Re4OsAl4 in I4/mmm, tetragonal / DFT-r2SCAN / conventional cell volume (18 atoms) 252.4 Å³
cubic PbF2 / DFT-r2SCAN / conventional cell volume (Z = 4) 207.6 Å³ / volume per atom 17.30 Å³
Ta8Si in I4/mmm, tetragonal / MS-B86bl / conventional cell volume 311.5 Å³ / number of formula units Z 2
InGa2AlSb4 in R3m, rhombohedral / PET-MAD-S 1.6 (machine-learned potential) / conventional cell volume (hexagonal axes) 733.2 Å³ / number of atoms in the cell 24 / volume per atom 30.55 Å³
Fe3Pt3Sb2As in P-6 / MACE-MPA-0 (machine-learned potential) (remark: doubtful: it relaxed to a cell whose proportions differ from the given one's by over 8%) / conventional cell volume (Z = 1) 150.4 Å³ / volume per atom 16.71 Å³
CdZnSe2 in P-4m2, tetragonal / PBEsol+U / conventional cell volume 99.80 Å³ / number of formula units Z 1
Na7P5O16 in P1, triclinic / r2SCAN+rVV10 / conventional cell volume (Z = 1) 383.9 Å³
La2TeI2 in P-3m1, trigonal / r2SCAN+rVV10 / conventional cell volume 194.2 Å³ / number of formula units Z 1
BeB2C2 in Pnnm / OFR2 / conventional cell volume 75.80 Å³ / number of formula units Z 2
Eu2Cu5Si8 in P-3m1 / PBE+U / conventional cell volume 256.5 Å³ / number of formula units Z 1 / volume per atom 17.10 Å³
Bi24PtSb7Se48 in Cm, monoclinic / r2SCAN+rVV10 / conventional cell volume 4662 Å³ / number of atoms in the cell 160
KRhF6 in R-3, rhombohedral / SevenNet-l3i5 (machine-learned potential) / conventional cell volume (hexagonal axes) 448.1 Å³ / number of formula units Z 3 / volume per atom 18.67 Å³
KYBeSe3 in Cmcm, orthorhombic / r2SCAN+rVV10 / conventional cell volume (Z = 4) 617.5 Å³ / volume per atom 25.73 Å³
Ta8AgAu3 in P1, triclinic / EAM (force field) (remark: doubtful: it relaxed to a cell whose proportions differ from the given one's by over 8%) / conventional cell volume 220.2 Å³ / number of formula units Z 1
Sc2ZrNbGe2 in P-4m2, tetragonal / DFT-r2SCAN / conventional cell volume (6 atoms) 119.6 Å³
CuMo8 in I4/mmm, tetragonal / DFT-HSE06 / conventional cell volume (Z = 2) 272.0 Å³ / volume per atom 15.11 Å³
AgAuBi8 in C222, orthorhombic / MACE-MPA-0 (machine-learned potential) / conventional cell volume (20 atoms) 609.3 Å³
MnTaMoO6 in P42nm, tetragonal / r2SCAN+U / conventional cell volume (Z = 2) 208.3 Å³
MnFe5Ni6 in C2/m, monoclinic / DFT-PBEsol / conventional cell volume 258.7 Å³ / number of atoms in the cell 24
LiTi2Fe2Rh4Ga3 in P-3m1, trigonal / DFT-PBEsol / conventional cell volume 153.0 Å³ / number of formula units Z 1 / volume per atom 12.75 Å³
InGaAl2Sb4 in P222, orthorhombic / DFT-PBEsol / conventional cell volume 191.2 Å³ / number of atoms in the cell 8
AgAlO2 in I-42d, tetragonal / DFT-PBEsol / conventional cell volume (16 atoms) 200.5 Å³
Cs2UI6 in P-3m1 / SevenNet-0 (machine-learned potential) (remark: doubtful: the cell may not be fully relaxed) / conventional cell volume 470.6 Å³ / number of formula units Z 1 / volume per atom 52.29 Å³
CsMnF4 in P4/n, tetragonal / PBE+U / conventional cell volume 426.2 Å³ / number of formula units Z 4